27R-silicon carbide in R3m, #160, +1.5% strain applied along the [1-100] axis by DFT-HSE06 → ⟨ε⊥⟩ -0.208 %